According to r2SCAN, HfIr₆Sc₅ (space group Immm) has a permittivity at 633 nm (ε1) of -6.1 and a permittivity at 633 nm (ε2) of 13.
At the r2SCAN level, Na₉Sn₄ (space group P6₃/mmc) shows a permittivity at 633 nm (ε1) of 8.0 and a permittivity at 633 nm (ε2) of 11.
According to r2SCAN, In₂RhZr (space group Cmcm) has a permittivity at 633 nm (ε1) of -1.4 and a permittivity at 633 nm (ε2) of 27.
At the r2SCAN+rVV10 level, SrCaLa2Se4 (space group P2/m) shows a permittivity at 633 nm (ε1) of 1.2 and a permittivity at 633 nm (ε2) of 2.4.
According to r2SCAN+rVV10, Bi₃Eu₅ (space group P6₃/mcm) has a permittivity at 633 nm (ε1) of 11 and a permittivity at 633 nm (ε2) of 8.9.
At the r2SCAN level, Pt₃SnY₄ (space group Pmm2) shows a permittivity at 633 nm (ε1) of -1.5 and a permittivity at 633 nm (ε2) of 14.
According to r2SCAN, Ni₁₂Pd₂Si₇ (space group P6̄) has a permittivity at 633 nm (ε1) of 0.20 and a permittivity at 633 nm (ε2) of 20.
At the r2SCAN level, InPdPtZn (space group F4̄3m) shows a permittivity at 633 nm (ε1) of -8.0 and a permittivity at 633 nm (ε2) of 5.1.
At the r2SCAN level, BLa₂Rh₆ (space group Fm3̄m) shows a permittivity at 633 nm (ε1) of -0.47 and a permittivity at 633 nm (ε2) of 15.
At the r2SCAN level, Pd3InSb2 (space group Cmcm) shows a permittivity at 633 nm (ε1) of -10 and a permittivity at 633 nm (ε2) of 16.
According to r2SCAN, CaLaPt2P2 (space group P-3m1) has a permittivity at 633 nm (ε1) of -0.02 and a permittivity at 633 nm (ε2) of 7.0.
According to r2SCAN, Cu₁₀InLa (space group Pmmm) has a permittivity at 633 nm (ε1) of -12 and a permittivity at 633 nm (ε2) of 15.
At the r2SCAN level, MgRh₇ (space group Fm3̄m) shows a permittivity at 633 nm (ε1) of -34 and a permittivity at 633 nm (ε2) of 22.
At the r2SCAN level, GaNbTi₂ (space group Cmcm) shows a permittivity at 633 nm (ε1) of 2.5 and a permittivity at 633 nm (ε2) of 23.
At the r2SCAN level, CuNiVZn (space group P4mm) shows a permittivity at 633 nm (ε1) of -0.69 and a permittivity at 633 nm (ε2) of 20.
At the r2SCAN level, ZrTi2Ru3 (space group P4/mmm) shows a permittivity at 633 nm (ε1) of 18 and a permittivity at 633 nm (ε2) of 34.